Simulation summary

| formula | space group | theory | remark | formation energy [eV per atom] | measured |
|---|---|---|---|---|---|
| K2Pt | I4/mcm | r²SCAN+rVV10 | - | 0.03 | - |
| ordered Sn₀.₅Si₀.₅O₂ | Cmmm, #65 | r²SCAN | - | -2.27 | - |
| AuPd2In | P-3m1 | PET-MAD-S 1.6 (machine-learned potential) | - | -0.26 | - |
| SiH5SBr | Cm | r²SCAN+rVV10 | - | -0.21 | - |
| As | Pmmn | r²SCAN | - | 0.02 | As (yellow): formation enthalpy 14.6 kJ/mol (relative to grey arsenic) |
| K₂CoO₃ (potassium cobalt oxide) | Cmme, #67 | r²SCAN+U | - | -1.39 | - |
| L21 ScNi₂In | - | r²SCAN | - | -0.46 | - |
| Cu2Ga2Se3S | C2 | r²SCAN+rVV10 | - | -0.59 | - |
| intermetallic LiLa₂Rh | Fm3̄m, #225 | r²SCAN+rVV10 | - | -0.31 | - |
| Tl2HfF6 | R3m | r²SCAN | - | -3.11 | - |
| FeB-type ZrSi | - | GGA-PBE | doubtful: it includes the strain energy of another functional's geometry | -0.96 | formation enthalpy -37 kcal/mol (FeB type, 298 K) |
| NaFeO₃ (sodium iron oxide) | Pm3̄m, #221 | r²SCAN | - | -1.34 | - |
| Bi₂TeI | R3̄m, #166 | optB86b-vdW | - | -0.24 | - |
| intermetallic Fe₂Be₃Zn | R3̄m, #166 | GGA-PBE | - | -0.09 | - |
| RbScF₄ (rubidium scandium fluoride) | P4/mmm, #123 | r²SCAN | - | -3.84 | - |
| RbO₃Cl | R3m, #160 | SevenNet-l3i5 (machine-learned potential) | doubtful: it relaxed to a cell whose proportions differ from the given one's by over 8% | -0.74 | formation enthalpy -392.5 kJ/mol (298 K) |
| double perovskite Ca₂MnReO₆ | - | r²SCAN+rVV10 | - | -2.56 | - |
| Li₂O₂·2H₂O | Immm, #71 | r²SCAN | - | -1.20 | - |
| chalcopyrite LiAlTe₂ | - | r²SCAN | - | -0.86 | - |
| CsScCl3 | P63/mmc | r²SCAN+rVV10 | - | -2.35 | - |
| Ba₂MgF₆ (barium magnesium fluoride) | P3̄m1, #164 | r²SCAN0 | - | -4.16 | - |
| GdCo₂Ni₂B (gadolinium cobalt nickel boride) | Cmm2, #35 | r²SCAN | - | -0.28 | - |
| LiLaBi2 | P4/nmm | r²SCAN+rVV10 | - | -0.90 | - |
| CaN | R-3m | HSE | - | -0.15 | - |